Computed values

cubic NaSrSb [#216]; PET-OMAD-S (machine-learned potential); polycrystalline longitudinal elastic wave velocity v_l: 3.179 km s⁻¹; polycrystalline shear wave velocity: 1.698 km s⁻¹; Debye temperature Θ_D from the average sound velocity: 171.0 K
cubic KNaCdSn [#216]; PET-MAD-S 1.6 (machine-learned potential); polycrystalline longitudinal elastic wave velocity v_l: 3.099 km s⁻¹; polycrystalline shear wave velocity: 1.733 km s⁻¹; Debye temperature Θ_D from the average sound velocity: 191.5 K
Ta2NbCN2 [Cm]; GGA-PBEsol; polycrystalline longitudinal elastic wave velocity v_l: 7.016 km s⁻¹; polycrystalline shear wave velocity: 4.134 km s⁻¹; Debye temperature Θ_D from the average sound velocity: 616.5 K
K2CaI3Br [Cm]; GGA-PBEsol; polycrystalline longitudinal elastic wave velocity v_l: 2.597 km s⁻¹; polycrystalline shear wave velocity: 1.435 km s⁻¹; Debye temperature Θ_D from the average sound velocity: 142.1 K
Ta6AgAu3 [Amm2]; GGA-PBEsol; polycrystalline longitudinal elastic wave velocity v_l: 4.234 km s⁻¹; polycrystalline shear wave velocity: 2.089 km s⁻¹; Debye temperature Θ_D from the average sound velocity: 270.4 K
orthorhombic Ag₂PdPt₅ [#38]; GGA-PBEsol; polycrystalline longitudinal elastic wave velocity v_l: 4.194 km s⁻¹; polycrystalline shear wave velocity: 1.905 km s⁻¹; Debye temperature Θ_D from the average sound velocity: 257.4 K